DFT results

[DFT (r2SCAN)] amorphous SiO2/largely crystalline HfO2 with an oxide layer of 50% Po and 50% Ta (remark: a learned potential made the glass): added thickness = 3.222 Å, energy per cation from its crystalline oxide = 0.084 eV